DFT-r2SCAN gives Ag6 Sc1 Zr1 [Pmm2] a mean atoms-in-molecules (AIM) basin volume for Sc of 11.3 Å^3, a mean atoms-in-molecules (AIM) basin volume for Zr of 14.7 Å^3 and a mean atoms-in-molecules (AIM) basin volume for Ag of 19.9 Å^3.